r2SCAN meta-GGA run on TiNiSi4 (R-3m), +0.75% uniaxial strain along [11-20] finished: lowest optical phonon frequency at Γ (imaginary shown as negative) = 151.1 cm-1
DFT (PBEsol) run on orthorhombic manganese chromium boride MnCrB2 (Amm2) finished: lowest optical phonon frequency at Γ (imaginary shown as negative) = 281.0 cm-1
DFT (PBEsol) run on chalcopyrite AlAgSe2 finished: lowest optical phonon frequency at Γ (imaginary shown as negative) = 24.98 cm-1
r2SCAN meta-GGA run on In2GaP3 (Cmc21) finished: lowest optical phonon frequency at Γ (imaginary shown as negative) = 51.54 cm-1, κ_l,avg (300 K) = 35.61 W/m·K, Tr(κ_L)/3 at 300 K with zero isotopic mass variance = 36.25 W/m·K
DFT (PBEsol) run on hexagonal LiBC (P-6m2) finished: lowest optical phonon frequency at Γ (imaginary shown as negative) = 348.6 cm-1
HSE06 hybrid DFT run on Ba3Sb2O8 (R-3m) finished: lowest optical phonon frequency at Γ (imaginary shown as negative) = -60.03 cm-1
DFT-LDA run on tetragonal zirconium gallium silicide ZrGa2Si (P4/mmm) finished: lowest optical phonon frequency at Γ (imaginary shown as negative) = -139.0 cm-1
Stillinger-Weber (force field) run on orthorhombic ZnCd4S3Se2 (Imm2) finished: lowest optical phonon frequency at Γ (imaginary shown as negative) = 67.65 cm-1